{"formula": "tetragonal Cu1 Fe3 Ir4", "sg": "P4/mmm", "xc": "LDA", "remark": "not the ground state", "net spin moment [μ_B/atom]": 0.67}
{"formula": "tetragonal Ca14 Mg1 Sr1", "sg": "P4/mmm", "xc": "r²SCAN", "interband contribution to ε2 at 0.5 eV": 42, "interband contribution to ε2 at 0.75 eV": 21, "interband contribution to ε2 at 1 eV": 20, "interband contribution to ε2 at 1.25 eV": 16, "interband contribution to ε2 at 1.5 eV": 9.5, "interband contribution to ε2 at 2 eV": 3.7}